First-principles data

We ran r2SCAN+rVV10 on CeRb3Se8Sm3 (R-3m) and found that its volume per atom is 33.2 Å³ per atom.
When CdTe2Zn (Cm) is calculated with r2SCAN+rVV10 and r2SCAN (remark: signs depend on the cell's orientation), the piezoelectric strain coefficient d31 is 0.2 pC/N, the piezoelectric strain coefficient d32 is -0.5 pC/N, the piezoelectric strain coefficient d33 is 0.2 pC/N and the piezoelectric strain coefficient d35 is -1.2 pC/N.
When NaSbSeS (R3m) is calculated with DFT (r2SCAN), the in-plane (ab) hole effective mass is 0.70 m₀ and the hole effective mass along c is 2.1 m₀.
We ran r2SCAN+rVV10 with HSE06 band edges on Cl_O in beta-tellurium(IV) oxide (site 8c at 0.21 0.08 0.67) and found that its emission FWHM at 300 K for hole capture in charge state -1 is 0.53 eV.
We ran r2SCAN+rVV10 with HSE06 band edges on O_As in As2BaGa2 (P2_1/c) (site 4e at 0.29 0.11 0.97) and found that its zero-phonon line for hole capture in charge state -2 is 1.48 eV, its relaxation energy for hole capture in charge state -2 is 0.39 eV, its mean energy of the phonons coupled to hole capture by a centre of charge -2 is 18 meV, its classical barrier for nonradiative hole capture in charge state -2 is 0.78 eV, its emission peak energy for radiative hole capture in charge state -2 is 1.10 eV and its emission FWHM at 300 K for hole capture in charge state -2 is 0.34 eV.
When Ba4PbCl10 (R-3m) is calculated with r2SCAN+rVV10, the valence-band separation E_v1 − E_v2 is 0.14 eV.
We ran DFT (r2SCAN) on LaPaS3 (Pnma) and found that its average QTAIM atomic volume of La is 20.8 Å^3, its average QTAIM atomic volume of Pa is 21.4 Å^3 and its average QTAIM atomic volume of S is 25.7 Å^3.
When LaMn2O5 (Pbam) is calculated with r2SCAN+U, the total magnetic moment per atom is 0.00 μ_B/atom.
When CuPbSe3Tm (Pnma) is calculated with DFT (r2SCAN) (remark: 4f levels left out), the E_hull is 0.0 meV per atom, the D_calc is 7.87 g/cc and the formation energy E_f calculated with spin–orbit coupling (SOC) is -1.146 eV atom⁻¹. Measurements on CuPbSe3Tm (orthorhombic) find a density of 7.931 g/cm³ (X-ray).
When AgGa2Pt3 (P4/mmm) is calculated with DFT (r2SCAN), the mean interband ε″ (800–2500 nm) is 21.
When La2O2Se (lanthanum oxyselenide) (P6_3/mmc) is calculated with DFT (r2SCAN), the E_hull is 18 meV per atom, the cohesive energy E_c is 6.59 eV atom⁻¹ and the D_calc is 6.17 g/cc.
When AcCuOTe (P4/nmm) is calculated with DFT-PBEsol (remark: doubtful), the mean electronic dielectric constant ε_∞ is 8.670 and the directionally averaged long-wavelength refractive index is 2.944.
We ran r2SCAN+rVV10 on LaSF(001) [P4/nmm] deposited on GaAs(110) [F-43m], fit 2 and found that its ideal work of separation (W_sep) is 0.407 J/m^2, its shortest interfacial contact distance is 2.30 Å and its interface dipole is -0.605 eV.
We ran MACE-MPA-0 (machine-learned potential) on Ca4FeN2NiPt2 (I4/mmm) and found that its softest optical mode frequency at q = 0 (negative if unstable) is 36.58 cm-1.
When ClCoO2Ra (Cmcm) is calculated with r2SCAN+U, the spacing between the uppermost valence band and the next one of like spin is 0.68 eV.
When Nb6MoSn (Pm-3) is calculated with MS1 (remark: doubtful), the DOS within ~0.2 eV of E_F is 0.628 states/eV per atom.
When Br6PtRa (R-3m) is calculated with DFT-PBEsol, the hole conductivity effective mass (directional harmonic mean) is 1.209 m₀, the Hill-averaged shear modulus G_H is 9.11 GPa, the aggregate Young's modulus Y (VRH) is 23.66 GPa, the elastic stiffness constant C11 is 21.62 GPa and the elastic stiffness constant C12 is 12.63 GPa.
We ran DFT (r2SCAN) on Pd2SiY2 (C2/c) and found that its single-crystal elastic constant C44 is 47.6 GPa, its single-crystal elastic constant C55 is 37.7 GPa, its single-crystal elastic constant C66 is 46.4 GPa, its single-crystal elastic constant C15 is -17.5 GPa, its single-crystal elastic constant C25 is 14.1 GPa and its single-crystal elastic constant C35 is -4.3 GPa.
When Ba2SrIn2Sb4 (C2/m) is calculated with r2SCAN+rVV10, the bulk modulus is 34 GPa.
When the (0001) surface of B13O6S9 (P321) is calculated with r2SCAN+rVV10, the E_surf is 0.14 J/m^2.
When diopside (CaMgSi2O6) (C2/c) is calculated with DFT (r2SCAN), the single-crystal elastic constant C44 is 82.9 GPa, the single-crystal elastic constant C55 is 58.9 GPa, the single-crystal elastic constant C66 is 76.6 GPa, the single-crystal elastic constant C15 is 20.6 GPa, the single-crystal elastic constant C25 is 12.5 GPa and the single-crystal elastic constant C35 is 22.6 GPa.
We ran DFT (r2SCAN) on C2SSeTi4 (P-6m2) and found that its NN Ti–C separation is 2.16 Å, its NN Ti–S separation is 2.52 Å and its NN Ti–Se separation is 2.61 Å.
We ran DFT (r2SCAN) on AgPd2Te3 (P-3m1) and found that its reflectance (λ = 450 nm) is 61 %, its reflectance (λ = 550 nm) is 58 %, its reflectance (λ = 633 nm) is 63 % and its reflectance (λ = 650 nm) is 63 %.
When Na3Mn4F12 (Im-3) is calculated with hybrid DFT (HSE06), the calculated bandgap E_g for a single spin orientation is 9.09 eV.